DFT results

La8Mg2Al [C2/m] / r²SCAN / unscreened free-electron (Drude) plasma energy: 2.38 eV / minimum Drude plasma frequency over polarization directions: 2.06 eV / lowest plasmon energy: 10.46 eV / plasmonic FOM (−Re ε/Im ε) at 633 nm: 0.51 / solar absorptance at zero transmittance: 33 % / visible light transmittance of a 10 nm film: 21 %
a-Nb2O5-TiO2-ZrO2 (36.4 mol% ZrO2 and 21.2 mol% Nb2O5, balance TiO2) / r2SCAN+rVV10 (remark: a learned potential made the glass; this method failed its lab check; its conductivities tend to be low) / Allen–Feldman thermal conductivity κAF at 300 K: 0.954 W m-1 K-1 / thermal diffusivity a (T = 300 K): 0.397 mm²/s
HfZr2Ni4Bi2Sb2 [I-42m] / r²SCAN / 1D u_rms(Hf) at 0 K: 0.030 Å / 1D u_rms(Zr) at 0 K: 0.034 Å / 1D u_rms(Ni) at 0 K: 0.040 Å / 1D u_rms(Bi) at 0 K: 0.031 Å / 1D u_rms(Sb) at 0 K: 0.033 Å
Ni2H [P-3m1] / r²SCAN / maximum local spin magnetic moment μ_spin within a sphere: 0.49 μB
CsErMnBr6 [P312] / r2SCAN+U+rVV10 / magnetic moment at the manganese sites with 4f moments omitted: 4.57 μB
K2RhAgH6 [P-3m1] / r²SCAN / E_form: -0.30 eV atom⁻¹
Sr4P3 [I-43d] / r2SCAN+rVV10 / zz component of the Sr electric-field-gradient tensor in its principal axis system: -2.77 ×10²¹ V/m² / Sr-site field-gradient asymmetry parameter: 0.00 / Sr NQCC (absolute value): 20.4 MHz / highest Sr NQR frequency: 3.40 MHz / zz component of the P electric-field-gradient tensor in its principal axis system: 1.63 ×10²¹ V/m² / P-site field-gradient asymmetry parameter: 0.00
calcium hexafluorotitanate (CaTiF6) [Fm-3m], ε_biax = +1% in the (001) plane / r²SCAN (remark: doubtful) / average electron effective mass: 5.28 m₀
Pa6NpN12 [R-3], at 300 K / r²SCAN / lattice thermal conductivity κL: 9.2 W m-1 K-1 / monoisotopic lattice thermal conductivity: 9.2 W m-1 K-1 / lattice thermal conductivity at a grain size of 100 nm: 5.3 W m-1 K-1 / lattice thermal diffusivity: 4.0 mm²/s / constant-volume volumetric heat capacity ρc_v: 2.28 MJ/(m³ K) / heat-capacity-weighted phonon–phonon linewidth in per cent of frequency: 1.5
Ba2Tl2O5 [Ima2], ε_biax = -1.2% in the (001) plane / GGA-PBEsol (remark: without LO-TO splitting) / maximum zone-center phonon frequency (no LO-TO splitting): 561 cm-1
ZnTe [F-43m], N on Te's site, in the growth that favours it most / r2SCAN+rVV10 with HSE06 band edges / formation energy for EF in the middle of the band gap: 1.74 eV
Y6Ge3S14 [P3] / r2SCAN with spin–orbit coupling (remark: The undoped crystal's own electrons and holes change the coefficient by 10 μV/K or more up to 10¹⁸ per cm³ at 900 K, and the second set's often at heavier doping and lower temperature too. Those values hang on the gap, and on giving electrons and holes the same relaxation time. r2SCAN usually makes a gap too narrow. HSE06 gives these bands a gap of 1.98 eV; The holes are so heavy that they may hop rather than move in bands, which the calculation assumes) / intrinsic Seebeck coefficient at 900 K: -634 μV K⁻¹
wolframite-type gallium tantalate, ε_biax = -1.2% in the (001) plane / MACE-MPA-0+D3(BJ) (machine-learned potential) (remark: without LO-TO splitting) / maximum zone-center phonon frequency (no LO-TO splitting): 829 cm-1
Ru3Ir [Pmm2] / r²SCAN / average atomic basin volume of ruthenium from Bader analysis: 13.2 Å3 / average atomic basin volume of iridium from Bader analysis: 15.1 Å3
bismuth niobate (BiNbO4) [Pnna] / r²SCAN / vibrational frequency with the highest IR intensity: 510 cm-1 / IR intensity of the most intense mode: 2181 km/mol / total infrared intensity: 10246 km/mol / highest LO frequency of the IR-active modes: 789 cm-1
orthorhombic Ru2Ge3, C-on-Ge substitution (C_{Ge}), 8d (0.07, 0.22, 0.96), at the defect's most favourable chemical potentials / r2SCAN with HSE06 band edges / formation energy E_f of the defect with charge 0 for a Fermi level at the top of the valence band: 2.94 eV / formation energy E_f of the defect with charge -2 for a Fermi level at the top of the valence band: 4.74 eV
MgCuAs [P4/nmm], p-type carriers / r2SCAN with spin–orbit coupling (remark: The undoped crystal's own electrons and holes change the coefficient by 10 μV/K or more up to 10¹⁹ per cm³ at 300 K, up to 10²⁰ at 600 K and up to 10²⁰ at 900 K, and the second set's often at heavier doping and lower temperature too. Those values hang on the gap, and on giving electrons and holes the same relaxation time. r2SCAN usually makes a gap too narrow. HSE06 gives these bands a gap of 0.16 eV) / thermoelectric power (TEP) at 600 K with doping of 1e+18 per cubic centimetre: 75 μV K⁻¹ / thermoelectric power (TEP) at 600 K with doping of 1e+19 per cubic centimetre: 118 μV K⁻¹ / thermoelectric power (TEP) at 600 K with doping of 1e+20 per cubic centimetre: 161 μV K⁻¹ / thermoelectric power (TEP) at 600 K with doping of 1e+21 per cubic centimetre: 48 μV K⁻¹
PtSi3As2 [P1] / r²SCAN / energy above the convex hull: 0.0 meV/atom / E_coh per atom: 4.57 eV atom⁻¹ / crystal density: 6.39 g/cm3 / formation energy with SOC: -0.326 eV atom⁻¹
SnGeBi2Te5 [R3m], +0.8% strain applied along the [1-100] axis / r2SCAN+rVV10 / lowest optical phonon frequency at Γ (imaginary shown as negative): 24.26 cm-1
BiNiIn2O6 [R3] / r2SCAN+U / averaged Bi self-IFC: 271 N/m / averaged Ni self-IFC: 153 N/m / averaged In self-IFC: 236 N/m / averaged O self-IFC: 148 N/m
MgZr2Ru5B2 [P4/mbm] / r²SCAN / zirconium 4d occupation number per atom: 2.9 / occupied Zr 4d band center relative to the Fermi level: -2.47 eV / ruthenium 4d occupation number per atom: 7.4 / occupied Ru 4d band center relative to the Fermi level: -2.32 eV / boron 2p occupation number per atom: 2.4 / occupied B 2p band center relative to the Fermi level: -3.87 eV
Sr7Pd4O15 [Pc] / r²SCAN / average atomic basin volume of strontium from Bader analysis: 16.8 Å3 / average atomic basin volume of palladium from Bader analysis: 10.8 Å3 / average atomic basin volume of oxygen from Bader analysis: 13.7 Å3
La2RhPd3P4 [P-4m2] / r²SCAN / free-carrier plasma frequency: 3.44 eV / root mean square (RMS) electron velocity on the Fermi surface: 4.41 ×10⁵ m/s / ρ0 × λ: 20.2 ×10⁻¹⁶ Ω m² / lowest plasma frequency ωp: 2.36 eV / ωp,max: 3.87 eV / ρλ product along the best axis: 15.5 ×10⁻¹⁶ Ω m²
Ti6Co7 [R-3m] / MEAM (force field) / bulk modulus B: 172 GPa
NaCaMgCo2Ge2 [P4/nmm] / r2SCAN+rVV10 / bulk modulus B: 28 GPa
C4H6O2Te2 [P-1] / rVV10 / lowest optical phonon frequency at Γ (imaginary shown as negative): 38.64 cm-1
SnGe2Se3 [P3m1], 300 K / r2SCAN+rVV10 / phonon frequency below which 50% of the heat is carried for a grain size of 100 nm: 58 cm-1 / phonon frequency below which 90% of the heat is carried for a grain size of 100 nm: 135 cm-1
Zr2NiGe2 [C2/m] / vdW-DF-C09 / DOS near EF (about ±0.4 eV): 0.528 states/eV per atom
AgInGeSe4 [I-4], 300 K / r2SCAN+rVV10 / median free path of the heat carriers: 78 nm / median heat-carrier speed: 1.7 km/s / median lifetime of heat-carrying phonons: 43 ps
NaCl (100) [Fm-3m]/Ho2O2Se (0001) [P-3m1], coincidence cell 2 / r2SCAN+rVV10 / interfacial work of separation: 0.332 J m⁻² / shortest interatomic distance across the interface: 2.61 Å / potential step due to the interface dipole: -0.0955 eV
HgZn4S5 [I-4], ε_biax = +0.8% in the (001) plane / GGA-PBEsol / lowest optical phonon frequency at Γ (imaginary shown as negative): 56.54 cm-1 / mean clamped-ion dielectric constant: 6.781 / direction-averaged n(0): 2.604
K4ZnP2 [R-3m] / r²SCAN / elastic shear modulus: 9 GPa / tensile modulus: 23 GPa